First-principles data

a learned potential, harmonic, at constant volume, without any electrons' part, on a structure that the potential relaxed and DFT didn't predicts that SrPt2As2 [P21/c] (element: Sr) has a MLIP harmonic CV(298 K) of 120.0 J/(mol K). a learned potential, harmonic, at constant volume, without any electrons' part, on a structure that the potential relaxed and DFT didn't gives cobalt monogermanide (CoGe) [P-62m] a MLIP harmonic CV(298 K) of 45.6 J/(mol K).